First-principles data

FeSi-type RuGe was studied in GGA-PBEsol, where its conventional cell volume equals 112.6 Å³ and its number of formula units Z equals 4.